First-principles data

CaNiAl (Pbcm, #57) by r2SCAN => interband ε2 (0.5 eV) 60, interband ε2 (0.75 eV) 46, interband ε2 (1 eV) 31, interband ε2 (1.25 eV) 26, interband ε2 (1.5 eV) 21, interband ε2 (2 eV) 16
Ba2MgNiIn6 (R-3m, #166) by r2SCAN => interband ε2 (0.5 eV) 47, interband ε2 (0.75 eV) 34, interband ε2 (1 eV) 43, interband ε2 (1.25 eV) 39, interband ε2 (1.5 eV) 36, interband ε2 (2 eV) 22
MnCoAs2 (P-3m1, #164) by r2SCAN => interband ε2 (3 eV) 10, interband ε2 (5 eV) 10
Ta2NbPt8 (C2/m, #12) by r2SCAN => interband ε2 (3 eV) 27, interband ε2 (5 eV) 12
Sr2LaPd9 (P6_3/mmc, #194) by r2SCAN => interband ε2 (0.5 eV) 49, interband ε2 (0.75 eV) 30, interband ε2 (1 eV) 33, interband ε2 (1.25 eV) 29, interband ε2 (1.5 eV) 27, interband ε2 (2 eV) 20
Mg2Au6Sn (C2/m, #12) by r2SCAN => interband ε2 (0.5 eV) 116, interband ε2 (0.75 eV) 69, interband ε2 (1 eV) 45, interband ε2 (1.25 eV) 31, interband ε2 (1.5 eV) 24, interband ε2 (2 eV) 16
YRh3SiB (P-6m2, #187) by r2SCAN => interband ε2 (3 eV) 8.7, interband ε2 (5 eV) 7.8
ScRhIn2 (I4/mmm) by r2SCAN => interband ε2 (0.5 eV) 88, interband ε2 (0.75 eV) 60, interband ε2 (1 eV) 35, interband ε2 (1.25 eV) 35, interband ε2 (1.5 eV) 34, interband ε2 (2 eV) 25
Ru3Al2Ge (Cmmm, #65) by r2SCAN => interband ε2 (3 eV) 14, interband ε2 (5 eV) 6.5
Hf2AlSi3 (Amm2) by r2SCAN => interband ε2 (0.5 eV) 34, interband ε2 (0.75 eV) 29, interband ε2 (1 eV) 29, interband ε2 (1.25 eV) 27, interband ε2 (1.5 eV) 24, interband ε2 (2 eV) 20
Zr4RhCu (P4/mmm, #123) by r2SCAN => interband ε2 (3 eV) 14, interband ε2 (5 eV) 11
Sc3BSb (Pm-3m, #221) by r2SCAN => interband ε2 (0.5 eV) 5.2, interband ε2 (0.75 eV) 15, interband ε2 (1 eV) 21, interband ε2 (1.25 eV) 17, interband ε2 (1.5 eV) 19, interband ε2 (2 eV) 15
SnSiSe3 (P-31m, #162) by r²SCAN+rVV10 => interband ε2 (3 eV) 7.7, interband ε2 (5 eV) 11
Ca2Ni4ZnAs3 (P-4m2, #115) by r2SCAN => interband ε2 (0.5 eV) 58, interband ε2 (0.75 eV) 29, interband ε2 (1 eV) 22, interband ε2 (1.25 eV) 20, interband ε2 (1.5 eV) 16, interband ε2 (2 eV) 14
ScTi2GaN (P4/mmm, #123) by r2SCAN => interband ε2 (3 eV) 17, interband ε2 (5 eV) 7.6
Ba2Sn2As2P (C2/m, #12) by r²SCAN+rVV10 => interband ε2 (3 eV) 17, interband ε2 (5 eV) 8.9